Formula & Symmetry & System & Functional & Remark & ΔE$_{f}$ [eV] \\
\hline
CdAl$_{4}$P$_{4}$Se & #160 & neutral Se vacancy, Se-rich & r²SCAN & - & 2.21 \\
WTlOBr4 & C2/m & neutral Br vacancy (site 1 of 2), 28-atom cell, from the pure elements & r²SCAN+rVV10 & - & 2.68 \\
WMoSiGe$_{3}$ & #38 & neutral Si-on-W antisite, 36-atom cell, from the pure elements & GGA-PBEsol & - & 3.72 \\
In$_{4}$Ga$_{4}$Se$_{7}$Te & #6 & neutral In vacancy (site 3 of 4), 32-atom cell, from the pure elements & r²SCAN+D3(BJ) & - & 2.66 \\
In$_{2}$Ga$_{3}$As$_{4}$Sb & #119 & neutral Ga-on-In antisite, 30-atom cell, from the pure elements & HSE & doubtful: it includes the strain energy of another functional's geometry & -0.23 \\
FrKCl$_{2}$ & #166 & neutral Cl vacancy, 28-atom cell, from the pure elements & LDA & doubtful: it includes the strain energy of another functional's geometry & 4.40 \\
Sr$_{5}$Ga$_{9}$ & #12 & neutral Sr vacancy (18-fold site), 42-atom cell, Sr-rich & r²SCAN+rVV10 & - & 1.49 \\
Sr$_{2}$MgPd$_{4}$Si$_{3}$ & #115 & neutral Si-on-Pd antisite (site 1 of 3), 40-atom cell, from the pure elements & MS0 & doubtful: it includes the strain energy of another functional's geometry & 1.15 \\
Pt$_{3}$TeS$_{3}$Se$_{2}$ & #156 & neutral Te vacancy, 36-atom cell, from the pure elements & SevenNet-0 (machine-learned potential) & doubtful: it includes the strain energy of another functional's geometry & -0.13 \\
Mn$_{2}$SCl$_{2}$ & #12 & neutral S-on-Cl antisite, 30-atom cell, from the pure elements & r²SCAN+rVV10 & - & 1.94 \\
CaBi$_{2}$ZrO$_{6}$ & #146 & neutral O self-interstitial, 30-atom cell, from the pure elements & GGA-PBEsol & - & 0.56 \\
SrMg$_{2}$Pt & #63 & neutral Pt vacancy, Pt-rich & r²SCAN & - & 2.75 \\
Pd$_{2}$Ge & #139 & neutral Pd vacancy, 24-atom cell, Pd-rich & GGA-PBEsol & - & 1.53 \\
K3ScTa2O9 & P-3m1 & neutral O vacancy (next to 2 Ta), 30-atom cell, from the pure elements & HSE & doubtful: it includes the strain energy of another functional's geometry & -1.91 \\
V$_{2}$MoAu & #123 & neutral vanadium vacancy, 32-atom cell, from the pure elements & mBEEF & doubtful: it includes the strain energy of another functional's geometry & 2.15 \\
Zr$_{3}$AlC$_{2}$ MAX phase & #194 & neutral C vacancy, C-rich & r²SCAN & - & 2.93 \\